DFT results

Task: estimate the DFT (PBEsol) result for cubic Zr6In2N (Fm-3m).
Answer: frequency of the lowest Γ-point optical mode (negative values denote imaginary frequencies) 76.02 1/cm

Task: estimate the r²SCAN + SOC result for p-type carriers in cubic Ca4P2Se (Fd-3m).
Answer: Seebeck coefficient α for a doping density of 1e+18/cm³ at room temperature 826 uV/K, Seebeck coefficient α for a doping density of 1e+19/cm³ at room temperature 628 uV/K, Seebeck coefficient α for a doping density of 1e+20/cm³ at room temperature 429 uV/K and Seebeck coefficient α for a doping density of 1e+21/cm³ at room temperature 228 uV/K

Q: What does r2SCAN meta-GGA give for orthorhombic KIn(SeO3)2 (Pnma)?
A: The m*_h,a is 1.6 mₑ, the hole mass parallel to the c-axis is 7.2 mₑ and the hole effective mass along the b axis is 13 mₑ.

Task: estimate the r2SCAN meta-GGA result for rhombohedral titanium niobium phosphate (R3c).
Answer: average volume of titanium atoms by Bader partitioning 6.7 Å3, average volume of niobium atoms by Bader partitioning 8.8 Å3, average volume of phosphorus atoms by Bader partitioning 2.8 Å3 and average volume of oxygen atoms by Bader partitioning 16.3 Å3

Task: estimate the r2SCAN meta-GGA result for orthorhombic Zn2TaN3 (Cmc21).
Answer: average on-site force constant of Zn 136 N/m, average on-site force constant of Ta 604 N/m and average on-site force constant of N 271 N/m

Task: estimate the r2SCAN meta-GGA result for hexagonal MnRhAs (P-62m).
Answer: axial thermal expansivity (1/a)(da/dT) at room temperature 11.9 ×10⁻⁶ K⁻¹, α_b (300 K) 11.9 ×10⁻⁶ K⁻¹ and linear thermal expansion coefficient along the c axis at room temperature 17.1 ×10⁻⁶ K⁻¹

Task: estimate the DFT (PBEsol) result for tetragonal Cs2HAuI6 (I4/mmm).
Answer: volume 39 Å3/atom

Q: What does r2SCAN meta-GGA give for hexagonal La10Sn3As3 (P-62m)?
A: The magnetization M is 0.1 μB per atom.

Task: estimate the DFT (PBEsol) result for tetragonal lithium aluminum iodide (I-4) (-1.5% (100) biaxial strain).
Answer: frequency of the lowest Γ-point optical mode (negative values denote imaginary frequencies) 27.91 1/cm

Task: estimate the r²SCAN+U result for triclinic cobalt manganite (P1).
Answer: 3d orbital population per Co atom (occupied states) 7.1, occupied Co 3d band centre relative to the VBM -3.29 eV, 3d orbital population per Mn atom (occupied states) 5.0, occupied Mn 3d band centre relative to the VBM -3.62 eV, 2p orbital population per O atom (occupied states) 5.1 and occupied O 2p band centre relative to the VBM -3.93 eV

Q: What does PET-MAD-S 1.6 (machine-learned potential) give for hexagonal AlZr4InC2 (P-6m2) (remark: without LO-TO splitting)?
A: The highest phonon wavenumber at q = 0 (without LO–TO splitting) is 557 1/cm.

Q: What does r²SCAN+rVV10 give for the SrTl (110) (Pm-3m)/BP (110) (F-43m) interface?
A: The smallest cross-interface atomic separation is 2.62 Å and the dipole-induced potential shift at the interface is -2.13 eV.

Q: What does r2SCAN meta-GGA give for MgPt5Te (P4/mmm)?
A: The worst-axis ρ_0λ is 58.9 ×10⁻¹⁶ Ω m².

Task: estimate the r2SCAN meta-GGA result for tetragonal Ca2ZrF8 (P-421c).
Answer: volumetric mass density 3.59 g/cm^3, decomposition energy ΔE_d (compound minus competing phases) 34 meV per atom and crystal binding energy relative to isolated atoms 5.68 eV/atom

Task: estimate the HSE06 hybrid DFT result for orthorhombic NaBiTiO4 (Pca21).
Answer: calculated E_g 3.9 eV

Q: What does r2SCAN meta-GGA give for rhombohedral SrAg4In2Al (R-3m)?
A: The volume is 22 Å3/atom.

Task: estimate the OFR2 result for Hf2ZrPb3 (Cmmm).
Answer: volume 23 Å3/atom

Task: estimate the HSE06 hybrid DFT result for monoclinic Co2TeO3 (C2/c).
Answer: calculated E_g 1.2 eV

Task: estimate the r2SCAN meta-GGA result for TiNiAs (Pnma).
Answer: imaginary part of the interband dielectric function at 0.5 eV 48, imaginary part of the interband dielectric function at 0.75 eV 22, imaginary part of the interband dielectric function at 1 eV 28, imaginary part of the interband dielectric function at 1.25 eV 29, imaginary part of the interband dielectric function at 1.5 eV 23 and imaginary part of the interband dielectric function at 2 eV 23

Q: What does r²SCAN+rVV10 give for a-Ge7Se93 (remark: a learned potential made the glass)?
A: The specific mass is 4.18 g/cm^3.

Task: estimate the r²SCAN+U and HSE06 result for Sr2MnMoO6 (I4/m).
Answer: static dielectric constant ε_0 36

Task: estimate the r²SCAN with HSE06 band edges result for H in an interstitial position (H_i) in hexagonal SrAgP (P63/mmc) (growth conditions giving the lowest defect formation energy) (remark: further charges may be stable).
Answer: formation energy at the VBM for charge state +1 1.33 eV and formation energy at the VBM for charge state -1 1.43 eV

Task: estimate the a dielectric-dependent hybrid + SOC result for the β-Al0.75In0.5Ga0.75O3/β-AlGa0.5In0.5O3 heterojunction (substrate: β-Ga2O3(001)) (remark: this method failed a lab check: barrier for holes).
Answer: valence band offset E_v(β-Al0.75In0.5Ga0.75O3) − E_v(β-AlGa0.5In0.5O3) 0.077 eV

Q: What does HSEsol give for tetragonal Ba2CoPtN (P4/mmm) (remark: not the ground state; doubtful)?
A: The K_0 is 79 GPa.